Calculated properties

Hf₄Ni₃P₈ (space group P4̄m2, No. 115) by the RPA on a reaction (on r2SCAN's orbitals, with some energies from r2SCAN) (remark: from its rivals and with the correction of another form of a product) → mean voltage with Li down to 0.05 V by the RPA 0.65 V